Simulation summary

compound & space group & functional & remark & result \\
\hline
LaIrAl6 & P4/mmm & PBEsol & - & cell volume V 153.0 Å³; number of atoms in the cell 8 \\
cadmium dolomite (MgCd(CO3)2) & - & r²SCAN & - & cell volume V (hexagonal axes) 309.0 Å³; number of atoms in the cell 30 \\
Cs5Cl4 & C2/m & PBE & - & cell volume V 1831 Å³; number of atoms in the cell 36 \\
TeO2 & C2 & PBEsol & doubtful: it relaxed to a cell whose proportions differ from the given one's by over 8% & cell volume V (Z = 4) 181.6 Å³ \\
Y5Pd2Sb & I4/mcm & r²SCAN & - & cell volume V 823.4 Å³; number of formula units Z 4 \\
ordered Ta0.25Nb0.75N & P-6m2 & SevenNet-l3i5 (machine-learned potential) & - & cell volume V 87.32 Å³; number of atoms in the cell 8 \\
CsGeI2Br & Pm & r2SCAN+rVV10 & - & cell volume V 197.1 Å³; number of atoms in the cell 5 \\
RuCuAl2 & P4/mmm & PBEsol & - & cell volume V 52.28 Å³; number of formula units Z 1 \\